Calculated properties

1. Ba3SrCu4Sb4 in C2/m: hybrid DFT (HSE06) ΔE_mix vs. P63/mmc BaCuSb and P63/mmc SrCuSb 4.300 meV atom⁻¹